Calculated properties

Sc2SbS3I3 [#11]
functional: r2SCAN+D4
cell volume (Z = 2): 566.3 Å³
volume per atom: 31.46 Å³

PdGa [#221]
functional: PET-OMat-S (machine-learned potential)
cell volume: 30.29 Å³
number of atoms in the cell: 2

Gd2SnSe5 [#55]
functional: r2SCAN+rVV10
cell volume: 385.6 Å³
number of formula units Z: 2

MgScTi3V3N8 [#166]
functional: r²SCAN
cell volume (hexagonal axes, Z = 3): 457.4 Å³